Calculated properties

According to r2SCAN+U, KCrVO₆ [P2₁] has a unit cell volume (Z = 2) of 362.7 Å³.

According to PBEsol, SiGe [Ama2] has a unit cell volume of 343.1 Å³ and a number of atoms in the cell of 16.